In4Al2SbAs5 in P3m1 by PET-OMat-S+D3(BJ) (machine-learned potential) -> formation energy from the elements -0.16 eV atom⁻¹
La3Au2As4 in C2/m by r2SCAN+rVV10 -> formation energy from the elements -1.16 eV atom⁻¹
tetragonal CuZn2AlS4 in I-42m by r2SCAN -> formation energy from the elements -0.98 eV atom⁻¹
rhombohedral CsNa2InCl6 in R3 by HSE06 -> formation energy from the elements -1.68 eV atom⁻¹
monoclinic Sr2RhGa2 in C2/m by r2SCAN -> formation energy from the elements -0.56 eV atom⁻¹
orthorhombic Ti2ReO6 in Pbcn by r2SCAN -> formation energy from the elements -2.69 eV atom⁻¹
Rb2BiSbO4 in C2 by LDA -> formation energy from the elements -1.50 eV atom⁻¹
tetragonal TaNb2Pt3 in P4/mmm by HSE06 (remark: doubtful: it includes the strain energy of another functional's geometry) -> formation energy from the elements -0.77 eV atom⁻¹
rhombohedral Ti2AuC in R3m by r2SCAN+SOC -> formation energy from the elements -0.75 eV atom⁻¹
monoclinic SnGeS2 in Pm by r2SCAN+rVV10 -> formation energy from the elements -0.36 eV atom⁻¹
Tb7CoI12 in R-3 by r2SCAN -> formation energy from the elements -1.43 eV atom⁻¹
monoclinic Cs2ThCl4IBr in Cm by PET-OMat-S (machine-learned potential) -> formation energy from the elements -2.17 eV atom⁻¹
monoclinic La2MgTiO6 in C2/m by r2SCAN -> formation energy from the elements -3.56 eV atom⁻¹
monoclinic MgMn2(PO4)2 in C2 by r2SCAN+U -> formation energy from the elements -2.52 eV atom⁻¹
Cs4AuSb in C2/c by r2SCAN -> formation energy from the elements -0.46 eV atom⁻¹
orthorhombic CrRh6Al5 in Immm by r2SCAN -> formation energy from the elements -1.00 eV atom⁻¹
WMo3Cr4 in Pmmm by r2SCAN -> formation energy from the elements 0.17 eV atom⁻¹
monoclinic Zr2InSn3H4 in C2 by r2SCAN -> formation energy from the elements -0.11 eV atom⁻¹
MgPrZn in P-62m by PBEsol -> formation energy from the elements -0.14 eV atom⁻¹
hexagonal Zn4GaAlO7 in P6_3/mmc by MACE-MPA-0 (machine-learned potential) -> formation energy from the elements -1.93 eV atom⁻¹
tetragonal Ca2Pt5Cu2In in P4/mbm by r2SCAN -> formation energy from the elements -0.70 eV atom⁻¹
monoclinic Ge2STe3 in Cm by PET-MAD-S 1.6 (machine-learned potential) (remark: doubtful: it includes the strain energy of another functional's geometry) -> formation energy from the elements -0.10 eV atom⁻¹
orthorhombic CoPtNi2Si4 in Amm2, Amm2 site ordering, fraction of unlike pairs = 50% by HSE06 (remark: doubtful: it includes the strain energy of another functional's geometry) -> formation energy from the elements -0.33 eV atom⁻¹
monoclinic CaPb2Sn3Te6 in C2/m by r2SCAN+rVV10 -> formation energy from the elements -0.60 eV atom⁻¹